Calculated properties

Calculations on holes in the valence band of Al2GaScO6 (space group C2/c, monoclinic) with HSE06 with spin–orbit coupling yield a thermopower at 600 K for a doping level of 1e+18 cm⁻³ of 763 uV/K, a thermopower at 600 K for a doping level of 1e+19 cm⁻³ of 564 uV/K, a thermopower at 600 K for a doping level of 1e+20 cm⁻³ of 367 uV/K and a thermopower at 600 K for a doping level of 1e+21 cm⁻³ of 178 uV/K. Calculations on holes in the valence band of InZn3CuS5 (space group P1, triclinic) with HSE06 with spin–orbit coupling yield a thermopower at 600 K for a doping level of 1e+18 cm⁻³ of 668 uV/K, a thermopower at 600 K for a doping level of 1e+19 cm⁻³ of 470 uV/K, a thermopower at 600 K for a doping level of 1e+20 cm⁻³ of 280 uV/K and a thermopower at 600 K for a doping level of 1e+21 cm⁻³ of 118 uV/K. With r²SCAN with spin–orbit coupling, we obtain for electrons in the conduction band of TiPb2O4 (space group Pnma, orthorhombic) a thermopower at 600 K for a doping level of 1e+18 cm⁻³ of -661 uV/K, a thermopower at 600 K for a doping level of 1e+19 cm⁻³ of -463 uV/K, a thermopower at 600 K for a doping level of 1e+20 cm⁻³ of -270 uV/K and a thermopower at 600 K for a doping level of 1e+21 cm⁻³ of -104 uV/K. Calculations on holes in the valence band of VSbO5 (space group C2/c, monoclinic) with HSE06 with spin–orbit coupling yield a thermopower at 600 K for a doping level of 1e+18 cm⁻³ of 786 uV/K, a thermopower at 600 K for a doping level of 1e+19 cm⁻³ of 588 uV/K, a thermopower at 600 K for a doping level of 1e+20 cm⁻³ of 390 uV/K and a thermopower at 600 K for a doping level of 1e+21 cm⁻³ of 189 uV/K. With r²SCAN with spin–orbit coupling, we obtain for electrons in the conduction band of SnZnAg2TeS3 (space group Cm, monoclinic) (remark: The undoped crystal's own electrons and holes change the coefficient by 10 μV/K or more up to 10¹⁸ per cm³ at 600 K and up to 10¹⁹ at 900 K, and the second set's often at heavier doping and lower temperature too. Those values hang on the gap, and on giving electrons and holes the same relaxation time. r2SCAN usually makes a gap too narrow. HSE06 gives these bands a gap of 0.89 eV) a thermopower at 600 K for a doping level of 1e+18 cm⁻³ of -215 uV/K, a thermopower at 600 K for a doping level of 1e+19 cm⁻³ of -158 uV/K and a thermopower at 600 K for a doping level of 1e+20 cm⁻³ of -74 uV/K. With HSE06 with spin–orbit coupling, we obtain for electrons in the conduction band of ScBiBa2O5 (space group Cmc2_1, orthorhombic) a thermopower at 600 K for a doping level of 1e+18 cm⁻³ of -684 uV/K, a thermopower at 600 K for a doping level of 1e+19 cm⁻³ of -486 uV/K, a thermopower at 600 K for a doping level of 1e+20 cm⁻³ of -288 uV/K and a thermopower at 600 K for a doping level of 1e+21 cm⁻³ of -99 uV/K. With r²SCAN with spin–orbit coupling, we obtain for holes in Ba2MgTeO6 (space group Fm-3m) a thermopower at 600 K for a doping level of 1e+18 cm⁻³ of 813 uV/K, a thermopower at 600 K for a doping level of 1e+19 cm⁻³ of 615 uV/K, a thermopower at 600 K for a doping level of 1e+20 cm⁻³ of 417 uV/K and a thermopower at 600 K for a doping level of 1e+21 cm⁻³ of 220 uV/K. With HSE06 with spin–orbit coupling, we obtain for electrons in La3PtGa5O14 (space group P321) (remark: The electrons are so heavy that they may hop rather than move in bands, which the calculation assumes) a thermopower at 600 K for a doping level of 1e+18 cm⁻³ of -772 uV/K, a thermopower at 600 K for a doping level of 1e+19 cm⁻³ of -574 uV/K, a thermopower at 600 K for a doping level of 1e+20 cm⁻³ of -376 uV/K and a thermopower at 600 K for a doping level of 1e+21 cm⁻³ of -181 uV/K. With HSE06 with spin–orbit coupling, we obtain for electrons in the conduction band of LaF3 (space group P6_3/mmc, hexagonal) (remark: The electrons are so heavy that they may hop rather than move in bands, which the calculation assumes) a thermopower at 600 K for a doping level of 1e+18 cm⁻³ of -867 uV/K, a thermopower at 600 K for a doping level of 1e+19 cm⁻³ of -668 uV/K, a thermopower at 600 K for a doping level of 1e+20 cm⁻³ of -470 uV/K and a thermopower at 600 K for a doping level of 1e+21 cm⁻³ of -273 uV/K. Calculations on holes in the valence band of B3 MgTe with r²SCAN with spin–orbit coupling yield a thermopower at 600 K for a doping level of 1e+18 cm⁻³ of 651 uV/K, a thermopower at 600 K for a doping level of 1e+19 cm⁻³ of 453 uV/K, a thermopower at 600 K for a doping level of 1e+20 cm⁻³ of 260 uV/K and a thermopower at 600 K for a doping level of 1e+21 cm⁻³ of 106 uV/K. With r²SCAN with spin–orbit coupling, we obtain for holes in Ba2YTaO6 (space group Fm-3m) a thermopower at 600 K for a doping level of 1e+18 cm⁻³ of 822 uV/K, a thermopower at 600 K for a doping level of 1e+19 cm⁻³ of 623 uV/K, a thermopower at 600 K for a doping level of 1e+20 cm⁻³ of 425 uV/K and a thermopower at 600 K for a doping level of 1e+21 cm⁻³ of 228 uV/K. With r²SCAN with spin–orbit coupling, we obtain for electrons in the conduction band of BiTeCl (space group P6_3mc, hexagonal) (remark: The undoped crystal's own electrons and holes change the coefficient by 10 μV/K or more up to 10¹⁸ per cm³ at 900 K, and the second set's often at heavier doping and lower temperature too. Those values hang on the gap, and on giving electrons and holes the same relaxation time. r2SCAN usually makes a gap too narrow. HSE06 gives these bands a gap of 0.78 eV) a thermopower at 600 K for a doping level of 1e+18 cm⁻³ of -429 uV/K, a thermopower at 600 K for a doping level of 1e+19 cm⁻³ of -241 uV/K and a thermopower at 600 K for a doping level of 1e+20 cm⁻³ of -98 uV/K. Calculations on holes in La2MgTiO6 (space group P21/c) with HSE06 with spin–orbit coupling yield a thermopower at 600 K for a doping level of 1e+18 cm⁻³ of 771 uV/K, a thermopower at 600 K for a doping level of 1e+19 cm⁻³ of 573 uV/K, a thermopower at 600 K for a doping level of 1e+20 cm⁻³ of 378 uV/K and a thermopower at 600 K for a doping level of 1e+21 cm⁻³ of 199 uV/K. Calculations on holes in the valence band of MoSr3O6 (space group P2_1/c, monoclinic) with HSE06 with spin–orbit coupling (remark: The holes are so heavy that they may hop rather than move in bands, which the calculation assumes) yield a thermopower at 600 K for a doping level of 1e+18 cm⁻³ of 814 uV/K, a thermopower at 600 K for a doping level of 1e+19 cm⁻³ of 616 uV/K, a thermopower at 600 K for a doping level of 1e+20 cm⁻³ of 418 uV/K and a thermopower at 600 K for a doping level of 1e+21 cm⁻³ of 217 uV/K. With r²SCAN with spin–orbit coupling, we obtain for holes in the valence band of TlBF4 (space group Pnma, orthorhombic) a thermopower at 600 K for a doping level of 1e+18 cm⁻³ of 806 uV/K, a thermopower at 600 K for a doping level of 1e+19 cm⁻³ of 608 uV/K, a thermopower at 600 K for a doping level of 1e+20 cm⁻³ of 411 uV/K and a thermopower at 600 K for a doping level of 1e+21 cm⁻³ of 222 uV/K. With HSE06 with spin–orbit coupling, we obtain for holes in CuPt-ordered InGaAs2 (space group R3m) a thermopower at 600 K for a doping level of 1e+18 cm⁻³ of 440 uV/K, a thermopower at 600 K for a doping level of 1e+19 cm⁻³ of 319 uV/K, a thermopower at 600 K for a doping level of 1e+20 cm⁻³ of 166 uV/K and a thermopower at 600 K for a doping level of 1e+21 cm⁻³ of 68 uV/K. Calculations on electrons in the conduction band of K2PtC6N6 (space group P-31m, trigonal) with HSE06 with spin–orbit coupling (remark: The electrons are so heavy that they may hop rather than move in bands, which the calculation assumes) yield a thermopower at 600 K for a doping level of 1e+18 cm⁻³ of -789 uV/K, a thermopower at 600 K for a doping level of 1e+19 cm⁻³ of -591 uV/K, a thermopower at 600 K for a doping level of 1e+20 cm⁻³ of -392 uV/K and a thermopower at 600 K for a doping level of 1e+21 cm⁻³ of -188 uV/K. With HSE06 with spin–orbit coupling, we obtain for electrons in NaSi (space group C2/c) a thermopower at 600 K for a doping level of 1e+18 cm⁻³ of -635 uV/K, a thermopower at 600 K for a doping level of 1e+19 cm⁻³ of -438 uV/K, a thermopower at 600 K for a doping level of 1e+20 cm⁻³ of -250 uV/K and a thermopower at 600 K for a doping level of 1e+21 cm⁻³ of -100 uV/K. With r²SCAN with spin–orbit coupling, we obtain for holes in BaZr4(PO4)6 (space group R-3) (remark: The holes are so heavy that they may hop rather than move in bands, which the calculation assumes) a thermopower at 600 K for a doping level of 1e+18 cm⁻³ of 831 uV/K, a thermopower at 600 K for a doping level of 1e+19 cm⁻³ of 633 uV/K, a thermopower at 600 K for a doping level of 1e+20 cm⁻³ of 434 uV/K and a thermopower at 600 K for a doping level of 1e+21 cm⁻³ of 235 uV/K. Calculations on holes in YBiV2O8 (space group I-4m2) with HSE06 with spin–orbit coupling yield a thermopower at 600 K for a doping level of 1e+18 cm⁻³ of 677 uV/K, a thermopower at 600 K for a doping level of 1e+19 cm⁻³ of 479 uV/K, a thermopower at 600 K for a doping level of 1e+20 cm⁻³ of 285 uV/K and a thermopower at 600 K for a doping level of 1e+21 cm⁻³ of 113 uV/K. Calculations on holes in the valence band of InZn4As3 (space group R-3m, rhombohedral) with r²SCAN with spin–orbit coupling (remark: The undoped crystal's own electrons and holes change the coefficient by 10 μV/K or more up to 10²¹ per cm³ at 300 K, up to 10²¹ at 600 K and up to 10²¹ at 900 K, and the second set's often at heavier doping and lower temperature too. Those values, of which some even have their sign reversed, hang on the overlap, and on giving electrons and holes the same relaxation time. r2SCAN can close a real gap. HSE06 gives these bands no gap) yield a thermopower at 600 K for a doping level of 1e+18 cm⁻³ of -12 uV/K, a thermopower at 600 K for a doping level of 1e+19 cm⁻³ of -12 uV/K and a thermopower at 600 K for a doping level of 1e+20 cm⁻³ of -11 uV/K. Calculations on holes in the valence band of ZnCdO2 (space group Pmn2_1, orthorhombic) with r²SCAN with spin–orbit coupling (remark: The undoped crystal's own electrons and holes change the coefficient by 10 μV/K or more up to 10¹⁹ per cm³ at 600 K and up to 10²⁰ at 900 K, and the second set's often at heavier doping and lower temperature too. Those values, of which some even have their sign reversed, hang on the gap, and on giving electrons and holes the same relaxation time. r2SCAN usually makes a gap too narrow. HSE06 gives these bands a gap of 1.47 eV) yield a thermopower at 600 K for a doping level of 1e+18 cm⁻³ of -168 uV/K, a thermopower at 600 K for a doping level of 1e+19 cm⁻³ of 450 uV/K, a thermopower at 600 K for a doping level of 1e+20 cm⁻³ of 357 uV/K and a thermopower at 600 K for a doping level of 1e+21 cm⁻³ of 175 uV/K. With r²SCAN with spin–orbit coupling, we obtain for holes in the valence band of γ-LiBO2 a thermopower at 600 K for a doping level of 1e+18 cm⁻³ of 810 uV/K, a thermopower at 600 K for a doping level of 1e+19 cm⁻³ of 612 uV/K, a thermopower at 600 K for a doping level of 1e+20 cm⁻³ of 415 uV/K and a thermopower at 600 K for a doping level of 1e+21 cm⁻³ of 230 uV/K. Calculations on holes in the valence band of MgBiTeO6 (space group P-31c, trigonal) with r²SCAN with spin–orbit coupling (remark: The undoped crystal's own electrons and holes change the coefficient by 10 μV/K or more up to 10²¹ per cm³ at 300 K, up to 10²¹ at 600 K and up to 10²¹ at 900 K, and the second set's often at heavier doping and lower temperature too. Those values hang on the overlap, and on giving electrons and holes the same relaxation time. r2SCAN can close a real gap. HSE06 gives these bands no gap) yield a thermopower at 600 K for a doping level of 1e+18 cm⁻³ of 6 uV/K, a thermopower at 600 K for a doping level of 1e+19 cm⁻³ of 7 uV/K, a thermopower at 600 K for a doping level of 1e+20 cm⁻³ of 8 uV/K and a thermopower at 600 K for a doping level of 1e+21 cm⁻³ of 16 uV/K. With HSE06 with spin–orbit coupling, we obtain for electrons in the conduction band of loellingite FeAs2 a thermopower at 600 K for a doping level of 1e+18 cm⁻³ of -678 uV/K, a thermopower at 600 K for a doping level of 1e+19 cm⁻³ of -480 uV/K, a thermopower at 600 K for a doping level of 1e+20 cm⁻³ of -285 uV/K and a thermopower at 600 K for a doping level of 1e+21 cm⁻³ of -120 uV/K. With HSE06 with spin–orbit coupling, we obtain for holes in the valence band of NaBrO2·3H2O (space group P-1, triclinic) (remark: The holes are so heavy that they may hop rather than move in bands, which the calculation assumes) a thermopower at 600 K for a doping level of 1e+18 cm⁻³ of 739 uV/K, a thermopower at 600 K for a doping level of 1e+19 cm⁻³ of 540 uV/K, a thermopower at 600 K for a doping level of 1e+20 cm⁻³ of 342 uV/K and a thermopower at 600 K for a doping level of 1e+21 cm⁻³ of 143 uV/K. Calculations on holes in the valence band of Se2O5 (space group P2_1/c, monoclinic) with HSE06 with spin–orbit coupling yield a thermopower at 600 K for a doping level of 1e+18 cm⁻³ of 705 uV/K, a thermopower at 600 K for a doping level of 1e+19 cm⁻³ of 507 uV/K, a thermopower at 600 K for a doping level of 1e+20 cm⁻³ of 311 uV/K and a thermopower at 600 K for a doping level of 1e+21 cm⁻³ of 135 uV/K. Calculations on electrons in the conduction band of PbS (space group Pnma, orthorhombic) with r²SCAN with spin–orbit coupling (remark: The undoped crystal's own electrons and holes change the coefficient by 10 μV/K or more up to 10¹⁸ per cm³ at 900 K, and the second set's often at heavier doping and lower temperature too. Those values hang on the gap, and on giving electrons and holes the same relaxation time. r2SCAN usually makes a gap too narrow. HSE06 gives these bands a gap of 1.31 eV) yield a thermopower at 600 K for a doping level of 1e+18 cm⁻³ of -570 uV/K, a thermopower at 600 K for a doping level of 1e+19 cm⁻³ of -376 uV/K, a thermopower at 600 K for a doping level of 1e+20 cm⁻³ of -203 uV/K and a thermopower at 600 K for a doping level of 1e+21 cm⁻³ of -99 uV/K. Calculations on electrons in the conduction band of InLiP2O7 (space group P2_1, monoclinic) with r²SCAN with spin–orbit coupling yield a thermopower at 600 K for a doping level of 1e+18 cm⁻³ of -506 uV/K, a thermopower at 600 K for a doping level of 1e+19 cm⁻³ of -310 uV/K and a thermopower at 600 K for a doping level of 1e+20 cm⁻³ of -134 uV/K. Calculations on holes in the valence band of Ca5P3F (space group P6_3/mcm, hexagonal) with HSE06 with spin–orbit coupling yield a thermopower at 600 K for a doping level of 1e+18 cm⁻³ of 402 uV/K, a thermopower at 600 K for a doping level of 1e+19 cm⁻³ of 213 uV/K and a thermopower at 600 K for a doping level of 1e+20 cm⁻³ of 73 uV/K. Calculations on holes in the valence band of LiSbS2 (space group C2/c, monoclinic) with HSE06 with spin–orbit coupling yield a thermopower at 600 K for a doping level of 1e+18 cm⁻³ of 436 uV/K, a thermopower at 600 K for a doping level of 1e+19 cm⁻³ of 244 uV/K and a thermopower at 600 K for a doping level of 1e+20 cm⁻³ of 94 uV/K. Calculations on holes in the valence band of CsSb2F7 (space group C2/c, monoclinic) with HSE06 with spin–orbit coupling yield a thermopower at 600 K for a doping level of 1e+18 cm⁻³ of 688 uV/K, a thermopower at 600 K for a doping level of 1e+19 cm⁻³ of 490 uV/K, a thermopower at 600 K for a doping level of 1e+20 cm⁻³ of 292 uV/K and a thermopower at 600 K for a doping level of 1e+21 cm⁻³ of 100 uV/K.